## Hg2Zn2Se2TeS in R3m
Stillinger-Weber (force field) results
cell volume V (hexagonal axes): 621.8 Å³
number of formula units Z: 3

## WCu6Al5 intermetallic in Cmmm
r2SCAN+rVV10+SOC results
volume of the unit cell (Z = 2): 313.5 Å³

## Ba3GeO in Pm-3m
MACE-MPA-0 (machine-learned potential) results
unit cell volume: 157.2 Å³
number of formula units Z: 1

## RbNb3O6(TeO3)2 in Pbcm
r2SCANh results
unit cell volume (Z = 4): 1053 Å³

## Hf(SeO3)2 in P21/c
r2SCAN+rVV10 results
unit cell volume (Z = 2): 273.6 Å³

## CoNiF4 (cobalt nickel fluoride) in Cmmm
DFT (PBE) results
remark: doubtful: the run may have ended in a false, metastable or unconverged electronic or spin state
conventional cell volume (12 atoms): 140.5 Å³

## Sc3AsPO in P2_1/m
r2SCAN meta-GGA results
conventional cell volume (12 atoms): 226.7 Å³
volume per atom: 18.89 Å³

## Ga7Sb3As4 in R3m
MACE-MPA-0 (machine-learned potential) results
unit cell volume (hexagonal axes, 42 atoms): 1104 Å³